Simulation summary

At the DFT (r2SCAN) level, Y₅AgSi₂ in I4/mcm shows an electrons per atom (filled shells, Y 4d) of 2.0, a band centre from the Fermi level (filled shells, Y 4d) of -1.65 eV, an electrons per atom (filled shells, Ag 4d) of 9.7, a band centre from the Fermi level (filled shells, Ag 4d) of -5.08 eV, an electrons per atom (filled shells, Si 3p) of 3.1 and a band centre from the Fermi level (filled shells, Si 3p) of -2.51 eV.

At the DFT (r2SCAN) level, EuSi(PO₄)₂ in C2/m shows an electrons per atom (filled shells, P 3p) of 0.9, a band centre from the valence band top (filled shells, P 3p) of -9.79 eV, an electrons per atom (filled shells, O 2p) of 4.5 and a band centre from the valence band top (filled shells, O 2p) of -7.35 eV.

According to DFT (r2SCAN), Cs₂LiAl₃F₁₂ in R3̄m has an electrons per atom (filled shells, Cs 5p) of 5.9, a band centre from the valence band top (filled shells, Cs 5p) of -4.22 eV, an electrons per atom (filled shells, Al 3p) of 0.5, a band centre from the valence band top (filled shells, Al 3p) of -3.63 eV, an electrons per atom (filled shells, F 2p) of 5.7 and a band centre from the valence band top (filled shells, F 2p) of -1.78 eV.

At the r2SCAN+rVV10 level, CmBr2F in R3m shows an electrons per atom (filled shells, F 2p) of 5.5 and a band centre from the valence band top (filled shells, F 2p) of -4.93 eV.

At the DFT (r2SCAN) level, Zr4InSnC2 in P-6m2 shows an electrons per atom (filled shells, Sn 5s) of 1.4, a band centre from the Fermi level (filled shells, Sn 5s) of -7.66 eV, an electrons per atom (filled shells, Sn 5p) of 2.8, a band centre from the Fermi level (filled shells, Sn 5p) of -3.00 eV, an electrons per atom (filled shells, C 2p) of 3.3 and a band centre from the Fermi level (filled shells, C 2p) of -3.39 eV.

At the DFT (r2SCAN) level, LaPd₃Al₂ in P6/mmm shows an electrons per atom (filled shells, La 5d) of 2.1, a band centre from the Fermi level (filled shells, La 5d) of -2.68 eV, an electrons per atom (filled shells, La 4f) of 0.2, a band centre from the Fermi level (filled shells, La 4f) of -2.27 eV, an electrons per atom (filled shells, Pd 4d) of 9.3 and a band centre from the Fermi level (filled shells, Pd 4d) of -3.77 eV.

At the r2SCAN+rVV10 level, Rb3AgPu2Se6 in C2/m shows an electrons per atom (filled shells, Rb 4p) of 6.0, a band centre from the valence band top (filled shells, Rb 4p) of -10.78 eV, an electrons per atom (filled shells, Ag 4d) of 9.9, a band centre from the valence band top (filled shells, Ag 4d) of -2.78 eV, an electrons per atom (filled shells, Pu 6d) of 2.4 and an electrons per atom (filled shells, Pu 5f) of 5.1.

According to DFT (r2SCAN), BaCaAu2 in P4/mmm has an electrons per atom (filled shells, Ba 5p) of 6.0, a band centre from the Fermi level (filled shells, Ba 5p) of -14.33 eV, an electrons per atom (filled shells, Au 5d) of 9.8 and a band centre from the Fermi level (filled shells, Au 5d) of -4.69 eV.